At the GGA-PBEsol level, Sr₂VNbO₆ (space group C2/m, no. 12) (spin-paired calculation) shows an average DOS within approximately ±0.4 eV of the Fermi level of 0.359 states/eV per atom.

According to optB88-vdW, a (100)-oriented LaRuGe₃ surface (space group I4mm, no. 107) (film thickness 6.6 Å) has an average DOS within approximately ±0.2 eV of the Fermi level of 0.546 states/eV per atom.